First-principles data

| crystal | space group | method | result |
|---|---|---|---|
| K3LiNp2Te6 | C2/m | r2SCAN+rVV10 | energy of cohesion 3.67 eV per atom; density 5.38 g cm⁻³; heat of formation with spin-orbit effects included -1.225 eV per atom |
| BaHOI | P6_3mc | AFQMC | energy of cohesion 4.130 eV per atom |
| Na2SrNpO4 | P2/m | r2SCAN | energy of cohesion 5.17 eV per atom; density 5.96 g cm⁻³; heat of formation with spin-orbit effects included -2.710 eV per atom |
| K2NaUTe4 | P2/m | r2SCAN+rVV10 | energy of cohesion 3.47 eV per atom; density 4.94 g cm⁻³; heat of formation with spin-orbit effects included -1.107 eV per atom |